Simulation summary

| Compound | Symmetry | System | Functional | Remark | Result | observed |
|---|---|---|---|---|---|---|
| Ir2Ni | Immm | - | PET-OMAD-S (machine-learned potential) | without LO-TO splitting | top zone-centre optical mode 224 cm-1 | - |
| CoC4N2H4Cl2 | Cmmm | (021) surface, ending in 0.5 Cl (out of C2Cl) over 2 H, C2Cl0.5 (out of C2Cl) and CoN2, from the bulk band edges | r²SCAN+rVV10 | - | surface EA 4.48 eV | - |
| WReAlSi3 | Amm2 | H_i defect | DFT-r2SCAN | - | single-atom hydrogen binding energy in the host -1.40 eV; lattice volume expansion due to a single hydrogen interstitial 3.4 Å^3; ΔM_tot of the cell on adding one H atom 0.00 μ_B | - |
| Na6AmO6 | R-3 | - | DFT-r2SCAN | - | electron DOS effective mass 8.7 m₀; effective conduction band density of states (300 K) 6.4e+20 cm⁻³; gap to the next-higher conduction band in the same spin channel 0.77 eV; valence-band hole effective mass 25 m₀; density of states effective mass of holes 12 m₀; Nv at 300 K 1.1e+21 cm⁻³ | - |
| La3Mg | P4/mmm | - | DFT-r2SCAN | - | atomic volume 34.3 A^3/atom | - |
| Zr5SiSb3 | P63/mcm | - | DFT-r2SCAN | - | ħω_p 2.52 eV; RMS Fermi velocity 3.48 ×10⁵ m/s; product of resistivity and mean free path 29.7 ×10⁻¹⁶ Ω m²; plasma frequency along the direction where it is lowest 2.23 eV; ωp,max 3.02 eV; ρλ along the most favorable axis 21.8 ×10⁻¹⁶ Ω m² | - |
| NdAlO3 | R-3c | - | DFT-r2SCAN | - | static k value 23.6 | static permittivity = 22.5 (approximate) |
| Zr2NbPt | P4/mmm | - | DFT-r2SCAN | - | bulk resistivity times mean free path along the axis where the product is largest 11.3 ×10⁻¹⁶ Ω m² | - |
| NiCu2Zn | Pmm2 | - | DFT-r2SCAN | - | elastic modulus c11 268 GPa; elastic modulus c12 145 GPa; elastic modulus c13 77.9 GPa; elastic modulus c22 206 GPa; elastic modulus c23 145 GPa; elastic modulus c33 275 GPa | - |
| La2AgIn3 | P3m1 | at 3 GPa | DFT-HSE06 | - | theoretical band gap 0.00 eV | - |
| La(0001) [P63/mmc] deposited on BP(110) [F-43m], coincidence cell 3 | - | - | r²SCAN+rVV10 with HSE06 band edges | this method failed a lab check: a barrier's change between two metals on one substrate | barrier height ΦBn 1.28 eV; barrier height ΦBp 0.666 eV | - |
| β-(Al0.375Ga0.625)2O3–β-AlGaO3 heterointerface on a (001) β-Al0.5Ga1.5O3 substrate | - | - | a dielectric-dependent hybrid+SOC | - | conduction band offset (β-AlGaO3 relative to β-(Al0.375Ga0.625)2O3) 0.272 eV; theoretical energy gap of β-(Al0.375Ga0.625)2O3 5.868 eV; theoretical energy gap of β-AlGaO3 6.190 eV | - |
| Ti6C3N2 | C2/m | - | PET-OMAD-S (machine-learned potential) | - | VRH shear modulus G 149.0 GPa; modulus of elasticity (Hill average) 361.6 GPa; Poisson's ratio νH in the Hill approximation 0.213; polycrystalline longitudinal sound velocity 9.010 km/s; speed of sound (shear waves, polycrystal) 5.440 km/s; Debye temperature from elastic constants 816.9 K | - |
| corundum (Al2O3) | - | V_Al–F_O complex | DFT-HSE06 | the host may rearrange around F_O–v_Al(+1) | total magnetisation (charge state +1) 1 μ_B | - |
| InGaP2(112) [P-4m2] [zincblende (110)]/ZnSiAs2(110) [I-42d] junction, coincidence cell 3 | - | - | r²SCAN+rVV10 with dielectric-dependent hybrid r²SCAN band edges | not checked against measurements | valence band offset (InGaP2 relative to ZnSiAs2) -0.25 eV; conduction band offset (InGaP2 relative to ZnSiAs2) -0.12 eV | - |
| Ge2OF4 | Cc | - | r²SCAN+rVV10 and r²SCAN | - | Fröhlich coupling constant α for electrons 7.59; valence-band Fröhlich constant 15.8; effective longitudinal optical phonon frequency 37 meV | - |